First-principles data

With r²SCAN, we obtain for Rb3Li2AgF9 (P-3m1) a hull distance of 26 meV atom⁻¹, an E_coh of 3.49 eV per atom, a N(E_F) of 0.43 per eV per atom, an unenhanced Sommerfeld coefficient γ of 15.2 mJ/(mol K²) and a calculated density of 4.08 g/cc.
Calculations on In2Au4Ge (P-1) with r²SCAN yield a hull distance of 60 meV atom⁻¹, an E_coh of 3.30 eV per atom, a N(E_F) of 0.34 per eV per atom, an unenhanced Sommerfeld coefficient γ of 5.53 mJ/(mol K²), a calculated density of 12.27 g/cc and a spin-orbit-corrected formation energy per atom of -0.106 eV per atom.
Calculations on HfBaSb2 (R-3m) with r2SCAN+rVV10 yield a hull distance of 8 meV atom⁻¹, an E_coh of 4.55 eV per atom, a N(E_F) of 0.17 per eV per atom, an unenhanced Sommerfeld coefficient γ of 1.64 mJ/(mol K²), a calculated density of 7.30 g/cc and a spin-orbit-corrected formation energy per atom of -0.934 eV per atom.
With r²SCAN, we obtain for Co4Lu5Si14 (P2_1/c) a hull distance of 0.0 meV atom⁻¹, an E_coh of 5.21 eV per atom, a N(E_F) of 0.27 per eV per atom, an unenhanced Sommerfeld coefficient γ of 14.7 mJ/(mol K²) and a calculated density of 7.05 g/cc.
With r²SCAN, we obtain for Au15Sr2Sb2 (R-3m) a hull distance of 39 meV atom⁻¹, an E_coh of 3.44 eV per atom, a N(E_F) of 0.30 per eV per atom, an unenhanced Sommerfeld coefficient γ of 13.7 mJ/(mol K²), a calculated density of 14.24 g/cc and a spin-orbit-corrected formation energy per atom of -0.282 eV per atom.
Calculations on Pd3Cu (Imm2) with r²SCAN yield a hull distance of 33 meV atom⁻¹, an E_coh of 4.08 eV per atom, a N(E_F) of 1.05 per eV per atom, an unenhanced Sommerfeld coefficient γ of 9.92 mJ/(mol K²) and a calculated density of 11.18 g/cc.
With r²SCAN, we obtain for Rh3W (P6_3/mmc) a hull distance of 0.0 meV atom⁻¹, an E_coh of 6.35 eV per atom, a N(E_F) of 0.77 per eV per atom, an unenhanced Sommerfeld coefficient γ of 7.28 mJ/(mol K²), a calculated density of 14.56 g/cc and a spin-orbit-corrected formation energy per atom of -0.273 eV per atom.
With r²SCAN, we obtain for NpTa2N4 (Cmcm) a hull distance of 0.0 meV atom⁻¹, an E_coh of 7.10 eV per atom, a N(E_F) of 0.14 per eV per atom, an unenhanced Sommerfeld coefficient γ of 2.31 mJ/(mol K²), a calculated density of 13 g/cc and a spin-orbit-corrected formation energy per atom of -1.448 eV per atom.
Calculations on Nb2CoGe (P21/m) with r²SCAN yield a hull distance of 105 meV atom⁻¹, an E_coh of 5.68 eV per atom, a N(E_F) of 0.65 per eV per atom, an unenhanced Sommerfeld coefficient γ of 6.12 mJ/(mol K²) and a calculated density of 8.44 g/cc.
Calculations on Ni6GeSe2 (I4mm) with r²SCAN yield a hull distance of 53 meV atom⁻¹, an E_coh of 4.33 eV per atom, a N(E_F) of 0.44 per eV per atom, an unenhanced Sommerfeld coefficient γ of 9.45 mJ/(mol K²) and a calculated density of 8.22 g/cc.
With r²SCAN, we obtain for ZnPt2Ca3 (Pnma) a hull distance of 32 meV atom⁻¹, an E_coh of 3.99 eV per atom, a N(E_F) of 0.38 per eV per atom, an unenhanced Sommerfeld coefficient γ of 5.34 mJ/(mol K²), a calculated density of 6.68 g/cc and a spin-orbit-corrected formation energy per atom of -0.776 eV per atom.
Calculations on NbFeNi2 (I4/mmm) with r²SCAN yield a hull distance of 70 meV atom⁻¹, an E_coh of 5.23 eV per atom, a N(E_F) of 0.61 per eV per atom, an unenhanced Sommerfeld coefficient γ of 5.76 mJ/(mol K²) and a calculated density of 8.88 g/cc.
With r²SCAN, we obtain for Ga6Ni3La2 (P-62m) a hull distance of 119 meV atom⁻¹, an E_coh of 4.05 eV per atom, a N(E_F) of 0.52 per eV per atom, an unenhanced Sommerfeld coefficient γ of 13.5 mJ/(mol K²) and a calculated density of 7.20 g/cc.
Calculations on Co2LaSb2 (I4/mmm) with r²SCAN yield a hull distance of 160 meV atom⁻¹, an E_coh of 4.19 eV per atom, a N(E_F) of 0.42 per eV per atom, an unenhanced Sommerfeld coefficient γ of 4.90 mJ/(mol K²), a calculated density of 8.08 g/cc and a spin-orbit-corrected formation energy per atom of -0.490 eV per atom.
Calculations on Mn2Pd3Pt2 (C2/m) with r²SCAN yield a hull distance of 41 meV atom⁻¹, an E_coh of 4.73 eV per atom, a N(E_F) of 0.81 per eV per atom, an unenhanced Sommerfeld coefficient γ of 13.44 mJ/(mol K²), a calculated density of 13.02 g/cc and a spin-orbit-corrected formation energy per atom of -0.414 eV per atom.
With r²SCAN, we obtain for Mn6RuRh (P4/mmm) a hull distance of 6 meV atom⁻¹, an E_coh of 4.12 eV per atom, a N(E_F) of 0.44 per eV per atom, an unenhanced Sommerfeld coefficient γ of 8.32 mJ/(mol K²) and a calculated density of 7.92 g/cc.